Simulation summary

Within r2SCAN+rVV10, Cr2RuSb6 (Pbca) is found to have a net moment per formula unit of 6.2 μB.